Computed values

Formula	Symmetry	Theory	Result
beta-AlLi	-	PBEsol	cell volume V 252.4 Å³; number of atoms in the cell 16
RhAg2TlF6	R-3, rhombohedral	r2SCAN	unit cell volume (hexagonal axes, 30 atoms) 468.9 Å³
PbSnGeSi	Pmm2, orthorhombic	LDA	unit cell volume 112.5 Å³; number of formula units Z 1
Mn2Cu2PAs	P4mm, tetragonal	PET-OMat-S (machine-learned potential)	unit cell volume 78.40 Å³; number of formula units Z 1
AlPtLaO6	P312, trigonal	BLYP	unit cell volume 124.0 Å³; number of formula units Z 1
HfLa2BaO6	R3, rhombohedral	r²SCAN+D3(BJ)	unit cell volume (hexagonal axes, 30 atoms) 501.7 Å³
anti-NiAs-type CrH	-	PBE0	cell volume (4 atoms) 35.12 Å³; volume per atom 8.780 Å³
Al2Mo	Cmmm, orthorhombic	HSE06	unit cell volume (Z = 4) 179.6 Å³